{"compound": "Sc2BiS (scandium bismuth sulfide)", "space_group": "No. 12", "method": "PET-MAD-S 1.6 (machine-learned potential)", "volume of the unit cell (Z = 2) [Å³]": 173.6}
{"compound": "InAl3Ga3P4Sb3", "space_group": "No. 8", "method": "HSE06", "cell volume V [Å³]": 685.6, "number of atoms in the cell": 28}
{"compound": "Ni-Zn-Sn compound Ni3Zn2Sn2", "space_group": "No. 12", "method": "PET-OMat-S (machine-learned potential)", "unit cell volume [Å³]": 232.3, "number of atoms in the cell": 14}
{"compound": "BaCaP2 (barium calcium phosphide)", "space_group": "No. 187", "method": "HSE12", "conventional cell volume [Å³]": 115.6, "number of atoms in the cell": 4}
{"compound": "Ge5Si4C", "space_group": "No. 44", "method": "PBEsol", "unit cell volume (20 atoms) [Å³]": 381.8, "volume per atom [Å³]": 19.09}
{"compound": "manganese germanium diarsenide", "space_group": "No. 122", "method": "SCAN", "unit cell volume [Å³]": 372.0, "number of atoms in the cell": 16, "volume per atom [Å³]": 23.25}
{"compound": "Al8NP7", "space_group": "No. 115", "method": "PBEsol", "unit cell volume (16 atoms) [Å³]": 301.3, "volume per atom [Å³]": 18.83}
{"compound": "Gd2SiO4Te", "space_group": "No. 57", "method": "r2SCAN", "cell volume [Å³]": 486.7, "number of atoms in the cell": 32, "volume per atom [Å³]": 15.21}
{"compound": "Ca-Ir-In compound CaIr2In7", "space_group": "No. 139", "method": "PBEsol", "unit cell volume [Å³]": 446.4, "number of atoms in the cell": 20, "volume per atom [Å³]": 22.32}
{"compound": "MgZnSi2O6", "space_group": "No. 8", "method": "r2SCAN", "volume of the unit cell [Å³]": 194.3, "number of formula units Z": 2}
{"compound": "YAlSe3", "space_group": "P21/c", "method": "r2SCAN+rVV10", "volume of the unit cell [Å³]": 1063, "number of formula units Z": 8, "volume per atom [Å³]": 26.58}
{"compound": "NbPS", "space_group": "Immm", "method": "SevenNet-0 (machine-learned potential)", "volume of the unit cell [Å³]": 202.5, "number of formula units Z": 4}
{"compound": "CsBiS2 (cesium bismuth sulfide)", "space_group": "No. 14", "method": "r2SCAN", "unit cell volume [Å³]": 605.0, "number of atoms in the cell": 16}
{"compound": "Ca-Co-Zn compound Ca2Co3Zn", "space_group": "No. 166", "method": "SevenNet-0 (machine-learned potential)", "unit cell volume (hexagonal axes, 18 atoms) [Å³]": 296.6}
{"compound": "Ti8Si7Ge", "space_group": "No. 69", "method": "PBEsol", "unit cell volume (64 atoms) [Å³]": 915.0}
{"compound": "Mo9Ge (molybdenum germanide)", "space_group": "No. 12", "method": "PBEsol", "conventional cell volume [Å³]": 303.6, "number of formula units Z": 2}
{"compound": "Ac2O3", "space_group": "P-3m1", "method": "HSE06", "unit cell volume [Å³]": 91.00, "number of atoms in the cell": 5}
{"compound": "CdGa2SnP4 (cadmium gallium tin phosphide)", "space_group": "No. 121", "method": "HSE06+D3", "unit cell volume (Z = 2) [Å³]": 351.4}
{"compound": "Ag2MgGeTe4", "space_group": "No. 82", "method": "PET-MAD-S 1.6 (machine-learned potential)", "unit cell volume [Å³]": 510.7, "number of atoms in the cell": 16}
{"compound": "MnCr2TiS6 (manganese chromium titanium sulfide)", "space_group": "No. 162", "method": "r2SCAN+rVV10", "unit cell volume (10 atoms) [Å³]": 178.6}
{"compound": "RhSi2 (rhodium silicide)", "space_group": "No. 225", "method": "r2SCAN", "volume of the conventional unit cell [Å³]": 179.7, "number of formula units Z": 4}
{"compound": "Ti4V2CN", "space_group": "No. 164", "method": "PET-OMat-S (machine-learned potential)", "unit cell volume (8 atoms) [Å³]": 105.2}
{"compound": "Pb5GeSe6", "space_group": "No. 189", "method": "PET-OMat-S (machine-learned potential)", "volume of the conventional unit cell [Å³]": 347.6, "number of atoms in the cell": 12, "volume per atom [Å³]": 28.96}
{"compound": "Cu2Zn2MnSnO6", "space_group": "No. 6", "method": "r2SCAN+U", "unit cell volume [Å³]": 150.8, "number of atoms in the cell": 12}
{"compound": "PbB2O4", "space_group": "Pbcn", "method": "r2SCAN", "volume of the unit cell [Å³]": 350.6, "number of atoms in the cell": 28, "volume per atom [Å³]": 12.52}
{"compound": "NaAs (sodium arsenide)", "space_group": "No. 123", "method": "PET-OMat-S (machine-learned potential)", "unit cell volume [Å³]": 41.10, "number of atoms in the cell": 2}
{"compound": "Sc3AsSe2", "space_group": "No. 164", "method": "r2SCAN", "conventional cell volume (Z = 1) [Å³]": 122.7, "volume per atom [Å³]": 20.45}
{"compound": "Hg3S2Se", "space_group": "No. 156", "method": "PET-MAD-S 1.6 (machine-learned potential)", "unit cell volume (Z = 2) [Å³]": 327.8}
{"compound": "Sc2InGaN4 (scandium indium gallium nitride)", "space_group": "No. 99", "method": "PET-MAD-S 1.6 (machine-learned potential)", "unit-cell volume [Å³]": 89.67, "number of formula units Z": 1, "volume per atom [Å³]": 11.21}
{"compound": "PdTe2", "space_group": "Pa-3", "method": "PBEsol", "cell volume [Å³]": 286.7, "number of formula units Z": 4}
{"compound": "AgIn2AsS2", "space_group": "No. 119", "method": "HSEsol", "unit-cell volume (12 atoms) [Å³]": 301.3}
{"compound": "RbBiO3 (rubidium bismuth oxide)", "space_group": "No. 148", "method": "HSE06", "unit cell volume (hexagonal axes, Z = 6) [Å³]": 549.3, "volume per atom [Å³]": 18.31}